r²SCAN gives chromium manganese zinc nitride (Cr₄Mn₂Zn₃N₃) [C2/c] a mean Bader basin volume (Cr) of 10.3 Å³, a mean Bader basin volume (Mn) of 10.9 Å³, a mean Bader basin volume (Zn) of 16.0 Å³ and a mean Bader basin volume (N) of 9.5 Å³. r²SCAN gives V3AlC [Pnma] a mean Bader basin volume (V) of 11.6 Å³, a mean Bader basin volume (Al) of 15.4 Å³ and a mean Bader basin volume (C) of 10.7 Å³. r²SCAN+rVV10 gives PdF2 [P21/c] a mean Bader basin volume (Pd) of 16.6 Å³ and a mean Bader basin volume (F) of 12.6 Å³. r²SCAN gives La4YIn5 [P4/mmm] a mean Bader basin volume (La) of 26.4 Å³, a mean Bader basin volume (Y) of 18.6 Å³ and a mean Bader basin volume (In) of 35.3 Å³. r²SCAN gives barium actinium protactinium nitride (Ba₂AcPaN₄) [P2/m] a mean Bader basin volume (Ba) of 25.4 Å³, a mean Bader basin volume (Ac) of 22.8 Å³, a mean Bader basin volume (Pa) of 17.9 Å³ and a mean Bader basin volume (N) of 17.3 Å³. r²SCAN+rVV10 predicts that barium zinc antimonide (Ba₂ZnSb₂) [Ibam] has a mean Bader basin volume (Ba) of 30.6 Å³, a mean Bader basin volume (Zn) of 16.9 Å³ and a mean Bader basin volume (Sb) of 49.6 Å³. r²SCAN+rVV10 predicts that La₄SeS₃ [Pm3̄m] has a mean Bader basin volume (La) of 22.8 Å³, a mean Bader basin volume (Se) of 30.7 Å³ and a mean Bader basin volume (S) of 28.7 Å³. r²SCAN predicts that calcium magnesium oxide (Ca₃MgO₄) [Pmmm] has a mean Bader basin volume (Ca) of 11.2 Å³, a mean Bader basin volume (Mg) of 5.3 Å³ and a mean Bader basin volume (O) of 15.8 Å³. r²SCAN predicts that intermetallic La₄Cu₂In₅ [P2/m] has a mean Bader basin volume (La) of 24.7 Å³, a mean Bader basin volume (Cu) of 21.4 Å³ and a mean Bader basin volume (In) of 31.5 Å³. r²SCAN+rVV10 predicts that FrSiS₃ [Cc] has a mean Bader basin volume (Fr) of 41.4 Å³, a mean Bader basin volume (Si) of 5.9 Å³ and a mean Bader basin volume (S) of 32.7 Å³. r²SCAN gives intermetallic MnPd₇ [Cmmm] a mean Bader basin volume (Mn) of 10.7 Å³ and a mean Bader basin volume (Pd) of 15.5 Å³. r²SCAN+rVV10 gives Ba8Sb5Br [I-4] a mean Bader basin volume (Ba) of 30.9 Å³, a mean Bader basin volume (Sb) of 55.2 Å³ and a mean Bader basin volume (Br) of 43.2 Å³. r²SCAN gives intermetallic Ni₄Ir₃Zn [C2/m] a mean Bader basin volume (Ni) of 10.6 Å³, a mean Bader basin volume (Ir) of 15.8 Å³ and a mean Bader basin volume (Zn) of 9.9 Å³. r²SCAN predicts that intermetallic Ta₁₄WSn [Cmmm] has a mean Bader basin volume (Ta) of 17.6 Å³, a mean Bader basin volume (W) of 20.6 Å³ and a mean Bader basin volume (Sn) of 20.9 Å³. r²SCAN predicts that orthorhombic Ba(H₂PO₄)₂ has a mean Bader basin volume (Ba) of 24.5 Å³, a mean Bader basin volume (H) of 1.4 Å³, a mean Bader basin volume (P) of 2.9 Å³ and a mean Bader basin volume (O) of 17.0 Å³. r²SCAN predicts that K₃AmSi₂O₇ [Cmcm] has a mean Bader basin volume (K) of 19.6 Å³, a mean Bader basin volume (Am) of 17.7 Å³, a mean Bader basin volume (Si) of 2.8 Å³ and a mean Bader basin volume (O) of 17.3 Å³. r²SCAN gives lanthanum aluminum germanide (La₃Al₄Ge₄) [C2/m] a mean Bader basin volume (La) of 23.6 Å³, a mean Bader basin volume (Al) of 14.9 Å³ and a mean Bader basin volume (Ge) of 29.6 Å³. r²SCAN+rVV10 predicts that Bi₂Ge₂S₅ [P3̄m1] has a mean Bader basin volume (Bi) of 21.9 Å³, a mean Bader basin volume (Ge) of 16.8 Å³ and a mean Bader basin volume (S) of 26.3 Å³. r²SCAN gives C14 Laves phase TaFe₂ a mean Bader basin volume (Ta) of 15.3 Å³ and a mean Bader basin volume (Fe) of 12.6 Å³. r²SCAN predicts that cesium lithium silver fluoride (Cs₂LiAg₃F₁₂) [R3̄] has a mean Bader basin volume (Cs) of 35.8 Å³, a mean Bader basin volume (Li) of 3.0 Å³, a mean Bader basin volume (Ag) of 14.0 Å³ and a mean Bader basin volume (F) of 15.1 Å³. r²SCAN predicts that rhodium tin silicide (Rh₅SnSi) [P4/mmm] has a mean Bader basin volume (Rh) of 16.1 Å³, a mean Bader basin volume (Sn) of 14.2 Å³ and a mean Bader basin volume (Si) of 9.4 Å³. r²SCAN gives La3MnIn3Ge2 [P-62m] a mean Bader basin volume (La) of 24.0 Å³, a mean Bader basin volume (Mn) of 18.5 Å³, a mean Bader basin volume (In) of 26.4 Å³ and a mean Bader basin volume (Ge) of 28.5 Å³. r²SCAN predicts that intermetallic TiFeIn₅ [P4/mmm] has a mean Bader basin volume (Ti) of 13.9 Å³, a mean Bader basin volume (Fe) of 14.8 Å³ and a mean Bader basin volume (In) of 23.3 Å³. r²SCAN+rVV10 gives Ba2SrBi2 [Cmc21] a mean Bader basin volume (Ba) of 34.1 Å³, a mean Bader basin volume (Sr) of 23.3 Å³ and a mean Bader basin volume (Bi) of 67.3 Å³. r²SCAN gives AcSi3N5 [P212121] a mean Bader basin volume (Ac) of 21.9 Å³, a mean Bader basin volume (Si) of 3.2 Å³ and a mean Bader basin volume (N) of 15.8 Å³. r²SCAN gives intermetallic Hf₂MnAg [P4/mmm] a mean Bader basin volume (Hf) of 15.3 Å³, a mean Bader basin volume (Mn) of 17.5 Å³ and a mean Bader basin volume (Ag) of 22.4 Å³. r²SCAN gives copper indium phosphide (Cu₄InP₁₀) [R3m] a mean Bader basin volume (Cu) of 15.5 Å³, a mean Bader basin volume (In) of 22.1 Å³ and a mean Bader basin volume (P) of 18.8 Å³. r²SCAN gives intermetallic Y₃Sc₂Mg₂ [Cmmm] a mean Bader basin volume (Y) of 25.8 Å³, a mean Bader basin volume (Sc) of 27.7 Å³ and a mean Bader basin volume (Mg) of 30.2 Å³. r²SCAN predicts that thallium osmium fluoride (TlOsF₆) [R3̄m] has a mean Bader basin volume (Tl) of 31.5 Å³, a mean Bader basin volume (Os) of 10.4 Å³ and a mean Bader basin volume (F) of 15.5 Å³. r²SCAN predicts that K₃GdTe₂O₉ [P6₃/mmc] has a mean Bader basin volume (K) of 18.7 Å³, a mean Bader basin volume (Gd) of 14.4 Å³, a mean Bader basin volume (Te) of 8.7 Å³ and a mean Bader basin volume (O) of 15.5 Å³. r²SCAN gives Ag₂Cr₂O₇ (silver dichromate) [P1̄] a mean Bader basin volume (Ag) of 17.4 Å³, a mean Bader basin volume (Cr) of 7.3 Å³ and a mean Bader basin volume (O) of 14.5 Å³. r²SCAN gives magnesium zirconium titanium sulfide (MgZrTi₃S₈) [R3̄m] a mean Bader basin volume (Mg) of 5.7 Å³, a mean Bader basin volume (Zr) of 12.3 Å³, a mean Bader basin volume (Ti) of 9.1 Å³ and a mean Bader basin volume (S) of 27.3 Å³.